According to r2SCAN with HSE06 band edges, an Al_C center in B2CS in No. 122 (growth conditions most conducive to defect formation) has a formation energy with the Fermi level at midgap of 7.73 eV.

According to r2SCAN, Ca2Pt2GaGe3 in Cm has an interband ε_2 averaged over 800–2500 nm of 26.

At the r2SCAN level, CaAs in No. 189 shows a density ρ of 3.62 g/cc, an energy above the lowest-energy combination of other phases of -43 meV/atom and a cohesive energy (E_coh) of 3.76 eV/atom.

At the HSE06 level, Tm6TeO12 in No. 148 (remark: 4f levels left out) shows a calculated band gap of 4.73 eV.